crystal	space group	case	functional	remark	result
NiSe4	P21/c	-	r²SCAN+rVV10	-	mean Bader basin volume V_Bader of Ni 10.8 Å³; mean Bader basin volume V_Bader of Se 24.0 Å³
Nb3O10Sr4	I4/mmm	-	r2SCAN	-	reflectivity at 450 nm 4 %; reflectivity at 550 nm 2 %; reflectivity at 633 nm 70 %; reflectivity at 650 nm 78 %
CCsFO3Sr	P-6m2	-	SevenNet-0 (machine-learned potential)	-	min. optical phonon freq. at Γ (imag. as negative) 80.60 1/cm
Ni17Sr2	R-3m	-	r²SCAN + spin-orbit coupling	-	magnetic polarization J (spin only) 0.49 T
Ir6MoTa	P4/mmm	-	r2SCAN	-	mean Bader basin volume V_Bader of Ta 11.2 Å³; mean Bader basin volume V_Bader of Mo 11.6 Å³; mean Bader basin volume V_Bader of Ir 15.7 Å³
aluminum contact on germanium, Al(001) on Ge(001), with interstitial fluorine at the interface	-	1.55×10¹⁴ per cm²	r2SCAN	another sort of site lies lower; a lone dopant may differ; an idealized interface; this method failed its lab check	relative energy of an interstitial in bulk germanium (main interface site as zero) 1.72 eV; energy difference, interfacial interstitial minus principal interface site 0.00 eV; ΔE(X_Al, interface) vs. main interface site -0.11 eV; relative energy of an interstitial in bulk aluminum (main interface site as zero) 1.02 eV; E(Al site, interior of Al) − E(main interface site) 0.81 eV
beta-molybdenum disilicide	P6_222	-	r²SCAN shifted to the HSE06 gap	-	theoretical optical absorption onset relative to E_g 0.72 eV; direct absorption edge (α = 10 μm⁻¹) 1.65 eV; α_dir(589 nm) 32 per μm; limiting efficiency of a 0.5-micrometre-thick solar cell based on the direct absorption spectrum 9.1 %
SrAg6Al4	P-6m2	-	r2SCAN	-	DOS at the Fermi level 0.37 per eV per atom
rock-salt scandium phosphide	Fm-3m	-	PBEsol	-	longitudinal acoustic velocity (polycrystalline average) 7.417 km/s; transverse wave speed c_T in a polycrystalline solid 4.342 km/s; Debye temperature from elastic constants 545.6 K
Ba2O9SrTi3(010)	Cmm2	top layer a half layer of O, then BaTiO, 2 O and SrTiO, from the bulk band edges	HSE06	-	valence band maximum below the vacuum level 6.62 eV
Sc2Si3	Fdd2	-	r2SCAN	-	clean-limit λ_L (r2SCAN, SOC-corrected where applicable) 79 nm; clean-limit coherence length (r2SCAN, with any SOC correction) 2317 nm; λ⟨ω²⟩ (r2SCAN, with any SOC correction) 295 meV²; ω_ln 24.5 meV
Pd2Te	P6_3/mmc	-	optPBE-vdW	-	volume 20.3 Å³ per atom
O9Si3SrZr	P-6c2	holes	HSE06 + spin-orbit coupling	-	thermopower at 900 K for a doping level of 1e+18 cm⁻³ 794 uV/K; thermopower at 900 K for a doping level of 1e+19 cm⁻³ 596 uV/K; thermopower at 900 K for a doping level of 1e+20 cm⁻³ 397 uV/K; thermopower at 900 K for a doping level of 1e+21 cm⁻³ 198 uV/K
AgIn5Se8	P-42m	-	r²SCAN+rVV10	-	mass per unit volume 5.52 g/cm^3; energy above the convex hull of competing phases 6 meV per atom; E_coh 3.34 eV per atom
Cl2FrNa	P4/nmm	-	r²SCAN+rVV10	-	mean Bader basin volume V_Bader of Fr 44.6 Å³; mean Bader basin volume V_Bader of Na 9.0 Å³; mean Bader basin volume V_Bader of Cl 37.4 Å³
Au4CaSrY2Zn4	C2/m	-	r²SCAN+D3(BJ)-ATM	doubtful: the average over energy may be far from the value at the Fermi level itself, and can even change the other way	D(E) averaged from about 0.4 eV below to about 0.4 eV above E_F 0.583 states/eV per atom